DFT results

Q: What does DFT-LDA give for ScVO2Br2 in #25 (remark: other calculations of this phase find no net moment)?
A: The total magnetic moment is 2.00 μB/formula unit.

Task: estimate the r2SCAN+rVV10 result for Cu2SnO5 in #1.
Answer: net magnetic moment per f.u. 0.71 Bohr magnetons

Task: estimate the DFT (r2SCAN) result for ScTi4N5 in #12.
Answer: total spin moment 0.00 μB/formula unit

Q: What does r2SCAN+rVV10 give for TiIrCoAl in #216 (remark: other calculations of this phase find no net moment)?
A: The magnetic moment per formula unit is 1.0 μB.